DFT results

r2SCAN with spin-orbit coupling predicts that tellurium monoiodide [R-3m, rhombohedral] has an inversion energy by r2SCAN (negative if inverted) of -0.46 eV.
r2SCAN with spin-orbit coupling predicts that Ag1 Au1 Bi2 Na4 [P-6m2, hexagonal] has an inversion energy by r2SCAN (negative if inverted) of -3.76 eV.